Computed values

[r²SCAN+rVV10] K6I5Br (space group C2/m, monoclinic): energy above hull (E_hull) = 4 meV/atom, cohesive energy of the solid = 2.93 eV per atom, crystallographic density Dx = 3.16 g/cm3, heat of formation with spin-orbit effects included = -1.724 eV per atom